Calculated properties

r2SCAN meta-GGA gives PdCu12Au3 (P4/mmm) a cell volume V of 205.6 Å³ and a number of formula units Z of 1.